First-principles data

## AlB2-type YSi2
PET-OMat-S (machine-learned potential) results
C44: 41.02 GPa
VRH Poisson's ratio: 0.428